With r2SCAN+rVV10, we obtain for VAt2 (P-3m1) a total magnetic moment per atom of 0.00 μB/atom.
Calculations on ordered Hg0.125Cd0.875S0.75Se0.25 (P3m1) with DFT-PBEsol yield a formation enthalpy of -0.56 eV per atom.
Calculations on SrCu3Hf4O12 (Im-3) with DFT (r2SCAN) yield an energy above the convex hull of 52 meV atom⁻¹, an E_coh per atom of 6.45 eV per atom, a density ρ of 8.42 g/cm³ and a formation energy E_f calculated with spin–orbit coupling (SOC) of -2.801 eV per atom.
Calculations on Ga on N's site in ScGa7N8 (Cm) (site 2a at 0.69 0 0.0) with hybrid DFT (HSE06) (remark: further charges may be stable) yield a charge-state transition level (4+/+) referenced to the VBM of 1.55 eV, a charge-state transition level (4+/+) under the CBM of 1.83 eV, a charge-state transition level (+/0) referenced to the VBM of 1.98 eV, a donor ionization energy (+/0) of 1.40 eV, an acceptor ionization energy (0/−) of 2.64 eV and a charge-state transition level (0/−) under the CBM of 0.74 eV.
Calculations on Cs3VO(CO3)(O2)2 (Cm) (temp. 300 K) with DFT (r2SCAN) yield a 3rd-order/2nd-order force ratio in percent for thermal displacements with classical statistics of 16.
Calculations on PtGeTe (P213) with DFT (r2SCAN) yield an energy above the convex hull of 29 meV atom⁻¹, an E_coh per atom of 4.42 eV per atom, a density ρ of 10.52 g/cm³ and a formation energy E_f calculated with spin–orbit coupling (SOC) of -0.459 eV per atom.
With DFT-PBEsol, we obtain for La2AgCd3 (P-6m2) (pressure: 1.5 GPa) (remark: without LO-TO splitting) a highest Γ-point phonon frequency of 146 1/cm.
With DFT-PBEsol, we obtain for TbPtC2 (Amm2) ([100] axis strained uniaxially by -1%) a ⟨v_F⟩ of 0.702 10⁵ m/s, a spin polarization ratio near the Fermi energy of -90.07 %, a maximum site-projected spin moment of 5.739 μ_B, an energy difference ΔE with respect to the unstrained lattice of 0.546 meV atom⁻¹ and a uniaxial stress (+ tensile, − compressive) of -1.532 GPa.
Calculations on V4AuGaN2 (P-6m2) with DFT (r2SCAN) yield a Re(ε) at 633 nm of 3.5 and an ε″(633 nm) of 27.
With DFT (r2SCAN), we obtain for TiSbS2 (C2/c) a R at λ = 450 nm of 38 %, a R at λ = 550 nm of 49 %, a R at λ = 633 nm of 53 % and a R at λ = 650 nm of 54 %.
Calculations on Cu2InScO4 (C2/m) with DFT (r2SCAN) yield a volume per atom of 13.2 Å3/atom.
With DFT (r2SCAN), we obtain for YIn3S6 (P21/m) (at 300 K) a κ_ph ∥ a of 1.5 W/(m·K), a κ_L,b of 2.1 W/(m·K) and a κ_lat (c axis) of 1.1 W/(m·K).
Calculations on Cu(100) (Fm-3m) covered by TiAlN2(001) (P4/mmm) [rock salt (100)], fit 3 with r2SCAN+rVV10 yield an ideal work of separation (W_sep) of 2.28 J m⁻², a smallest cross-interface atomic separation of 2.45 Å and a contact potential of -2.92 eV.
Calculations on SmOs4B4 (P42/n) with DFT (r2SCAN) yield an average Sm Bader charge of 1.72 e, an average Os Bader charge of -0.26 e and an average B Bader charge of -0.17 e.
With DFT (r2SCAN), we obtain for Y5AuSn3 (P63/mcm) a logarithmic derivative of the magnetic moment with respect to volume of -1.51 and a K of 66.0 GPa.
With DFT (r2SCAN), we obtain for Nb2S5 (C2/c) (remark: without LO-TO splitting) a highest Γ-point phonon frequency of 432 1/cm.
With r2SCAN+rVV10, we obtain for Ca3Au2Sb2 (C2/m) a L* (CIELAB colour) of 70, a CIELAB a* of -2, a CIELAB b* of -9 and a chroma in the CIE L*a*b* colour space of 9.
Calculations on IrPd3Ge4 (Pm) with DFT (r2SCAN) yield a R at λ = 450 nm of 50 %, a R at λ = 550 nm of 51 %, a R at λ = 633 nm of 51 % and a R at λ = 650 nm of 51 %.
With hybrid DFT (HSE06), we obtain for C8H8N6NiS2 (P21/c) a calculated band gap of 3.98 eV.
Calculations on Ce6NbO12 (R-3) with hybrid DFT (HSE06) yield a calculated band gap of 0.00 eV.
Calculations on CuSbSe (P213) with DFT (r2SCAN) yield a bare intraband plasma frequency ħω_p of 2.62 eV, a lowest plasmon energy of 17.75 eV, a quasi-static Q_LSPR (−ε_1/ε_2) at 633 nm of 0.02, a solar absorptivity of the opaque material of 42 %, a visible transmittance T_vis at a film thickness of 10 nm of 25 % and an average imaginary part of the interband relative permittivity (800–2500 nm) of 42.
Calculations on strontium dialuminate (SrAl4O7) (Pmn21) (temp. 300 K) with DFT (r2SCAN) yield a 3rd-order/2nd-order force ratio in percent for thermal displacements with classical statistics of 14, a 4ph percentage of the scattering rate of heat-carrying modes of 12 and a coherence contribution to lattice thermal conductivity in percent of 26.
With DFT-PBEsol, we obtain for CoPtIr2Ge2Si6 (Pm) (biaxially strained by -2% in the (001) plane) a density of states N(E) averaged over approximately E_F ± 0.4 eV of 0.292 states/eV per atom, an energy difference ΔE with respect to the unstrained lattice of 5.281 meV atom⁻¹ and an avg. in-plane stress (+ = tension) of -2.850 GPa.
With PBEsol+DMFT, we obtain for MnCu2Zn (P4/mmm) (biaxially strained by -1% in the (001) plane) a max. long-lived d moment (PM state) of 3.221 μ_B and a maximum equal-time d-shell moment of 3.429 μ_B.
Calculations on Li3BaFeN3 (R-3) with DFT (r2SCAN) yield a valence-band separation E_v1 − E_v2 within the VBM spin channel of 0.01 eV.
With r2SCAN+U, we obtain for CdMoO2(PO4) (P21/c) a rigidity modulus of 47.4 GPa, an E-modulus of 125 GPa, a negative ratio of transverse to axial strain of 0.32, a density ρ of 4.81 g/cm³, a K of 114 GPa and an A^U of 0.25.
Calculations on HfBi (Pmmn) with r2SCAN+rVV10 yield a calculated band gap with SOC of 0.00 eV.
Calculations on dicobalt nitride (Co2N) (Pbcn) with DFT (r2SCAN) yield a Co-site V_zz of 4.48 ×10²¹ V/m², a η_Q(Co) of 0.66, an abs(C_Q) for Co of 45.5 MHz, a highest ν_NQR(Co) of 9.30 MHz, a N-site V_zz of -0.58 ×10²¹ V/m² and a η_Q(N) of 0.49.
Calculations on p-type conduction in zirconium silicon telluride (ZrSiTe) (P4/nmm) with r2SCAN+SOC (remark: The undoped crystal's own electrons and holes change the coefficient by 10 μV/K or more up to 10²¹ per cm³ at 300 K, up to 10²¹ at 600 K and up to 10²¹ at 900 K, and the second set's often at heavier doping and lower temperature too. Those values, of which some even have their sign reversed, hang on the overlap, and on giving electrons and holes the same relaxation time. r2SCAN can close a real gap. HSE06 gives these bands no gap) yield a thermoelectric power at 900 K and a carrier density of 1e+18 cm⁻³ of -8 uV/K, a thermoelectric power at 900 K and a carrier density of 1e+19 cm⁻³ of -8 uV/K and a thermoelectric power at 900 K and a carrier density of 1e+20 cm⁻³ of -8 uV/K.
Calculations on K2U3O8(TeO3)2 (P-1) with DFT (r2SCAN) yield a calculated minimum direct band gap with spin-orbit coupling of 1.90 eV.
With DFT (LDA), we obtain for GaAl2N3 (Immm) a volume per atom of 8.5 Å3/atom.
With DFT (r2SCAN), we obtain for Nb2Ni2Ru (P4/mbm) a plasma frequency ω_p of 3.41 eV, a v_F,rms of 3.24 ×10⁵ m/s, an electrical resistivity times electron MFP of 14.9 ×10⁻¹⁶ Ω m², a lowest free-carrier plasma energy of 2.88 eV, a highest plasma frequency ω_p in any direction of 4.27 eV and a ρλ product along the best axis of 10.5 ×10⁻¹⁶ Ω m².